Simulation summary

With r2SCAN, we obtain for Pd₂CaSr in Amm2, #38 an interband ε2 (0.5 eV) of 34, an interband ε2 (0.75 eV) of 32, an interband ε2 (1 eV) of 35, an interband ε2 (1.25 eV) of 26, an interband ε2 (1.5 eV) of 19 and an interband ε2 (2 eV) of 12.
With HSE06 with spin–orbit coupling, we obtain for valence-band holes in LT-NiMg₂H₄ a highest power factor over relaxation time (300 K) of 25 ×10¹⁰ W/(m K² s), a highest power factor over relaxation time (600 K) of 58 ×10¹⁰ W/(m K² s) and a highest power factor over relaxation time (900 K) of 76 ×10¹⁰ W/(m K² s).
Calculations on In₃PtPu₃Ge₂ in P6̄2m, #189 with r2SCAN yield a magnetisation of 0.96 T and a spin polarisation at Fermi level of 92 %.
With r2SCAN, we obtain for PdRhLaGe₂ in P4/nmm, #129 a field gradient Vzz (La) of 4.06 ×10²¹ V/m², a field gradient's asymmetry (La) of 0.00, a quadrupole coupling size (La) of 20.2 MHz, a highest NQR line (La) of 4.33 MHz, a field gradient Vzz (Rh) of -0.87 ×10²¹ V/m² and a field gradient's asymmetry (Rh) of 0.00.
With r2SCAN+rVV10, we obtain for TiRb₂At₆ in Fm3̄m, #225 a nearest neighbours (Ti–At) of 2.85 Å and a nearest neighbours (Rb–At) of 4.10 Å.
Calculations on GaZnFe₄ in C2/m, #12 (spins parallel) with PBEsol yield a magnetic moment of 1.46 μB per atom.
With HSE06, we obtain for the point defect Cu_Ag in AgLa₅Mg₄ in P4/mmm, #123 (1 in 4) a substitution energy of 0.39 eV.
With B3LYP, we obtain for Sn₄Ti₉O₂₆ in C2/m, #12 a calculated band gap of 4.06 eV.
Calculations on YCoBN in P4/nmm with r2SCAN yield a states at the Fermi level per eV per atom of its element (Y 4d) of 0.15, a states at the Fermi level per eV per atom of its element (Co 3d) of 0.66, a states at the Fermi level per eV per atom of its element (B 2p) of 0.051 and a states at the Fermi level per eV per atom of its element (N 2p) of 0.027.
With r2SCAN+rVV10 shifted to the HSE06 gap, we obtain for Cs2PaI2Cl4 in I4/mmm an onset of direct absorption at 1 per μm of 4.37 eV, a calculated onset above band gap of 1.08 eV, an onset of direct absorption at 10 per μm of 5.94 eV, a direct absorption at 589 nm of 0.00 per μm and an efficiency of an ideal solar cell 0.5 μm thick by direct absorption of 0.0 %.
With r2SCAN, we obtain for PbAuGd in F4̄3m, #216 a nearest neighbours (Au–Pb) of 2.96 Å and a nearest neighbours (Gd–Au) of 2.96 Å.
Calculations on V₁₅NbLu₁₆O₆₄ in I4̄m2, #119 with HSE06 yield a calculated band gap of 4.53 eV.
With r2SCAN with HSE06 band edges, we obtain for the point defect Si_Ga in chalcopyrite GaCuS₂ (in the growth that favours it most) (remark: further charges may be stable) a formation energy with Fermi level in mid gap of 0.62 eV.
Calculations on TlYSTe in R3m, #160 with LDA (remark: without LO-TO splitting) yield a highest zone-center phonon of 224 cm⁻¹.
Calculations on AlFeSi in P4mm, #99 with r2SCAN yield a volume of 13.6 Å³ per atom.
Calculations on Co₆MgGe₆ in P6/mmm, #191 with r2SCAN yield a reflectance (450 nm) of 40 %, a reflectance (550 nm) of 46 %, a reflectance (633 nm) of 45 % and a reflectance (650 nm) of 47 %.
Calculations on In₄Au₃La in P4/mmm, #123 with PBEsol with spin–orbit coupling yield a root mean square Fermi speed of 0.72 ×10⁶ m/s, a coupling weighted logarithmic mean phonon energy of 7.0 meV, a coupling weighted root mean square phonon energy of 9.4 meV, a lambda times mean square phonon energy of 43 meV², a phonon energy below which half of lambda lies of 7.2 meV and a highest phonon energy of 22 meV.
With r2SCAN, we obtain for iridium-193 Mössbauer spectra of Ga₂IrCa₂ in C2/m, #12 an isomer shift against Ir metal (Ir) of 0.57 mm/s.
Calculations on the In₂Au₄Sb (112̄0) surface in R3̄m, #166 (3.6 Å film) with r2SCAN yield a work function of 4.62 eV.
Calculations on UMnO₄ in Cmmm, #65 with r2SCAN+U yield an effective density of valence states at 300 K of 5.5e+19 per cm³, a distance to the next valence band of its spin of 1.15 eV and a distance to the valence top of the other spin of 1.48 eV.
With r2SCAN, we obtain for GaIr₂ in P2/m, #10 a resistivity times mean free path along worst axis of 14.8 ×10⁻¹⁶ Ω m².
With r2SCAN with HSE06 band edges, we obtain for the point defect Zr_Y in Y₂MoO₁₂Se₃ in P1̄, #2 (site 2i at 0.2 0.18 0.17, in the growth that favours it most) (remark: further charges may be stable) a formation energy with Fermi level at valence band top (charge +1) of -1.69 eV and a formation energy with Fermi level at valence band top (charge 0) of 1.51 eV.
With r2SCAN shifted to the HSE06 gap, we obtain for WCaBa₂N₄ in Pmmn, #59 a calculated onset above band gap of 0.89 eV, an onset of direct absorption at 10 per μm of 3.88 eV, a direct absorption at 589 nm of 0.00 per μm and an efficiency of an ideal solar cell 0.5 μm thick by direct absorption of 4.0 %.
With r2SCAN, we obtain for Ca₂SrF₇ in Cm, #8 a bulk modulus of 80 GPa.